Within r2SCAN with HSE06 band edges, La-site Pr (PrLa) in LaZn₃As₃ (lanthanum zinc arsenide) in #62 (in the growth that favours it most) is found to have an E_f(q = 0, E_F = E_VBM) of 0.11 eV.